Simulation summary

K₂TlGaF₆ (potassium thallium gallium fluoride) (#148) / DFT (r2SCAN) / average net Bader charge per K atom 0.90 e / average net Bader charge per Tl atom 0.88 e / average net Bader charge per Ga atom 2.18 e / average net Bader charge per F atom -0.81 e
Tl₃YbSe₃ (thallium ytterbium selenide) (#11) / r²SCAN+rVV10 / average net Bader charge per Tl atom 0.48 e / average net Bader charge per Yb atom 1.74 e / average net Bader charge per Se atom -1.06 e